DFT results

Calculations on orthorhombic S$_{4}$Sr$_{3}$Y [Cmmm] with r²SCAN+rVV10 yield a C$_{11}$ of 117 GPa, a C$_{12}$ of 20.1 GPa, a C$_{13}$ of 58.6 GPa, a C$_{22}$ of 157 GPa, a C$_{23}$ of 18.6 GPa and a C$_{33}$ of 117 GPa.

With r²SCAN+rVV10, we obtain for triclinic Se$_{4}$TeV [P$\bar{1}$] a C$_{45}$ of -1.1 GPa, a C$_{46}$ of 2.6 GPa and a C$_{56}$ of 0.2 GPa.

With DFT-r2SCAN, we obtain for cubic Pr$_{3}$Sn [Pm$\bar{3}$m] a C$_{11}$ of 71.0 GPa, a C$_{12}$ of 35.6 GPa and a C$_{44}$ of 30.9 GPa.

Calculations on MgSnMoO6 [P42nm] with DFT-r2SCAN yield a C$_{11}$ of 228 GPa, a C$_{12}$ of 154 GPa, a C$_{13}$ of 108 GPa, a C$_{33}$ of 371 GPa, a C$_{44}$ of 77.5 GPa and a C$_{66}$ of 178 GPa.

With DFT-r2SCAN, we obtain for tetragonal Al$_{4}$GaPd$_{3}$Y$_{2}$ [P$\bar{4}$m2] a C$_{11}$ of 124 GPa, a C$_{12}$ of 100 GPa, a C$_{13}$ of 97.0 GPa, a C$_{33}$ of 148 GPa, a C$_{44}$ of 38.5 GPa and a C$_{66}$ of 32.6 GPa.

With DFT-r2SCAN, we obtain for CuP3O9 [Cc] a C$_{11}$ of 139 GPa, a C$_{12}$ of 49.9 GPa, a C$_{13}$ of 24.9 GPa, a C$_{22}$ of 159 GPa, a C$_{23}$ of 47.0 GPa and a C$_{33}$ of 108 GPa.

Calculations on AgTiTeO6 [C2/c] with DFT-r2SCAN yield a C$_{44}$ of 27.9 GPa, a C$_{55}$ of 30.4 GPa, a C$_{66}$ of 57.5 GPa, a C$_{15}$ of 9.6 GPa, a C$_{25}$ of 3.1 GPa and a C$_{35}$ of 14.5 GPa.

With DFT-r2SCAN, we obtain for cubic cobalt sulfarsenide [P2$_{1}$3] a C$_{11}$ of 344 GPa, a C$_{12}$ of 42.0 GPa and a C$_{44}$ of 103 GPa.